r2SCAN with HSE06 band edges predicts that a manganese-for-aluminum substitution (Mn_Al) in chalcopyrite silver aluminium diselenide (remark: further charges may be stable) has a zero phonon line (electron capture at charge 0) of 1.48 eV, a relaxation energy (electron capture at charge 0) of 0.15 eV, an emission peak if radiative (electron capture at charge 0) of 1.32 eV and an emission width at 300 K (electron capture at charge 0) of 0.21 eV.